{"formula": "triclinic IrPbF7", "sg": "P-1", "xc": "r2SCAN+rVV10", "energy above the convex hull [meV/atom]": 0.0, "cohesion energy [eV atom⁻¹]": 3.91, "D_calc [g/cm³]": 7.40, "formation enthalpy with spin-orbit coupling [eV atom⁻¹]": -2.015}